Calculated properties

Compound; Space group; Functional; Remark; Result
Sc4GaAlO; Cmcm; r2SCAN; -; unit cell volume (Z = 4) 530.0 Å³
RbKAuSb; P2_1/m; PBEsol; -; "volume of the conventional unit cell 276.0 Å³; number of formula units Z 2"
La2SeO5; Aem2; HSE06+D3(BJ); -; "cell volume V 1031 Å³; number of formula units Z 8; volume per atom 16.11 Å³"
Ca3LaAlAs4; Cc; r2SCAN; -; "cell volume (Z = 16) 3787 Å³; volume per atom 26.30 Å³"
C6H6NNaO3S; P21/c; r²SCAN+rVV10; -; "cell volume 753.1 Å³; number of atoms in the cell 72"
RbLiBi2O6; R32; PBEsol; -; "unit cell volume (hexagonal axes, 30 atoms) 420.2 Å³; volume per atom 14.01 Å³"
PbCd4Te2Se3; Cm; PET-MAD-S 1.6 (machine-learned potential); -; "unit cell volume 651.6 Å³; number of formula units Z 2"
MgCd3AsSe2I; P1; r2SCAN; -; "volume of the conventional unit cell 244.0 Å³; number of formula units Z 1; volume per atom 30.50 Å³"
LaYCd6; P4/mmm; PBEsol; -; unit cell volume (Z = 1) 183.7 Å³
Pb3(BO3)2; R-3c; r2SCAN; -; "unit cell volume (hexagonal axes, Z = 6) 945.1 Å³; volume per atom 14.32 Å³"
BeZn3SeTe3; Amm2; AM05+U; -; "conventional cell volume (Z = 2) 395.8 Å³; volume per atom 24.74 Å³"
MoVS3Se; Pm; r²SCAN+D3(BJ); -; "unit-cell volume 218.3 Å³; number of atoms in the cell 12"
CeLi2In; Fm-3m; SevenNet-0 (machine-learned potential); -; "unit-cell volume (16 atoms) 341.6 Å³; volume per atom 21.35 Å³"
Th2Ir4Ga3; Cmce; r2SCAN; -; "cell volume V (Z = 4) 651.2 Å³; volume per atom 18.09 Å³"
Ge6SSe5; C2/m; PET-OMat-S (machine-learned potential); -; "unit cell volume 536.0 Å³; number of formula units Z 2"
Pd8AgAu; P2/m; HSE03; -; "volume of the unit cell (10 atoms) 154.6 Å³; volume per atom 15.46 Å³"
Li2PdAg2; I4/mmm; rev-vdW-DF2; -; "cell volume 147.3 Å³; number of formula units Z 2"
K2Na2OSe; P4mm; TM; -; cell volume (6 atoms) 132.7 Å³
Sc2InSe; P6_3/mmc; LDA; -; unit cell volume (8 atoms) 168.1 Å³
Au3Sb2; Pbam; PBEsol; -; "unit cell volume 243.1 Å³; number of atoms in the cell 10"
Hf2VNiSi4; Pmm2; PET-OMat-S (machine-learned potential); doubtful: it relaxed to a cell whose proportions differ from the given one's by over 8%; "cell volume V 119.6 Å³; number of formula units Z 1; volume per atom 14.96 Å³"
chalcopyrite AgFeSe2; -; LDA; -; "volume of the conventional unit cell 344.0 Å³; number of atoms in the cell 16; volume per atom 21.50 Å³"
K2PbHfTe4; P2/m; r²SCAN+rVV10; -; "unit cell volume 275.9 Å³; number of atoms in the cell 8"
CaPt6B2; P6/mmm; PBEsol; -; unit-cell volume (Z = 1) 144.6 Å³
Nb11Os; Immm; r2SCAN; -; "cell volume V 421.4 Å³; number of atoms in the cell 24; volume per atom 17.56 Å³"
LaRhNiSnSb; P4/nmm; r2SCAN; -; "unit cell volume 206.8 Å³; number of formula units Z 2"
Y8C3N; R-3m; r²SCAN+rVV10; -; volume of the conventional unit cell (hexagonal axes, 36 atoms) 804.2 Å³
La2Fe4Sb5; Cm; r2SCAN; -; cell volume (22 atoms) 513.0 Å³
NaAlC; P4/nmm; r2SCAN; -; cell volume V (Z = 2) 79.32 Å³
Hf6PtAl2; P-62m; r2SCAN; -; "unit cell volume 181.2 Å³; number of formula units Z 1"
MgMnCoPt; F-43m; PBEsol; -; cell volume V (16 atoms) 213.1 Å³
TlHCl2; P2_1/m; r²SCAN+rVV10; doubtful: it relaxed to a cell whose proportions differ from the given one's by over 8%; "volume of the conventional unit cell 195.7 Å³; number of atoms in the cell 8"